Calculated properties

Calculations on monoclinic PdAu2Ga4 (No. 12) with r²SCAN yield a theoretical band gap of 0.0 eV.